First-principles data

crystal & space group & method & electron density-of-states effective mass [mₑ] & N$_{c}$ at 300 K [cm⁻³] & energy difference between the first and second conduction bands [eV] & hole effective mass [mₑ] & hole density-of-states effective mass [mₑ] & effective density of states at the valence band edge at 300 K [cm⁻³] \\
\hline
Ce1 Cl8 Cs2 & C2/m, no. 12 & r2SCAN+rVV10 & 35 & 5.2e+21 & 0.15 & 8.0 & 14 & 1.3e+21 \\